DFT results

Formula	Symmetry	Functional	Result
Sr2GaAlSe5	Cmc21	DFT (r2SCAN)	bandgap (r2SCAN, SOC not included) 1.82 eV
Sc2MgMnC	P4/mmm	DFT (r2SCAN)	product of resistivity and electron mean free path along the least favourable axis 25.9 ×10⁻¹⁶ Ω m²